Calculated properties

formula & symmetry & functional & remark & result \\
\hline
CdGaAsS & R3m & r²SCAN+rVV10 & - & unit cell volume (hexagonal axes) 283.4 Å³; number of atoms in the cell 12; volume per atom 23.62 Å³ \\
AuAlO2 & I-4m2 & vdW-DF-cx & - & unit cell volume 109.8 Å³; number of formula units Z 2 \\
Li$_2$NbTaO$_6$ & R$\bar{3}$ & PET-OMat-S (machine-learned potential) & - & unit cell volume (hexagonal axes) 328.6 Å³; number of atoms in the cell 30; volume per atom 10.96 Å³ \\
BeGeAs$_2$ & R3m & DFT (PBEsol) & - & cell volume (hexagonal axes, 12 atoms) 236.7 Å³ \\
LiPd6ZnIn4 & P-3m1 & DFT (r2SCAN) & - & unit cell volume (Z = 1) 196.2 Å³ \\
Sn$_2$Ge$_3$SSe$_4$ & R3m & vdW-DF2 & doubtful: it relaxed to a cell whose proportions differ from the given one's by over 8% & volume of the unit cell (hexagonal axes) 877.5 Å³; number of atoms in the cell 30 \\
V$_3$W$_5$ & P4/mmm & DFT (r2SCAN) & - & volume of the unit cell (Z = 1) 118.4 Å³ \\
AgNbF$_6$ & Fm$\bar{3}$m & DFT (r2SCAN) & - & volume of the conventional unit cell (32 atoms) 656.0 Å³ \\
L12 ZrPt$_3$ & Pm$\bar{3}$m & r²SCAN-L & - & unit cell volume 66.36 Å³; number of atoms in the cell 4 \\
Y$_3$Mn$_{13}$C$_2$ & P6/mmm & DFT (PBE) & - & unit cell volume (Z = 1) 242.1 Å³ \\
PbSn4MgSe6 & P2/m & MS-PBEl & - & unit cell volume (12 atoms) 322.8 Å³ \\
Ag2ScAlSe4 & I-4 & r²SCAN+rVV10 & - & volume of the unit cell (Z = 2) 412.0 Å³ \\